First-principles data

Ga4Ru3Ni (Im-3m) was studied in r²SCAN+rVV10, where its net magnetic moment equals 0.00 μB/formula unit.
Within DFT-HSE06, Cr2OSBr2 (Pmmn) (remark: another spin order may be lower) is found to have a net magnetic moment of 6.0 μB/formula unit.
Within DFT-PBEsol, BaFe2Se4 (I4/m) (remark: not the ground state) is found to have a net magnetic moment of 1.36 μB/formula unit.
OsLuB4 (Cmmm) was studied in DFT-r2SCAN, where its net magnetic moment equals 0.00 μB/formula unit.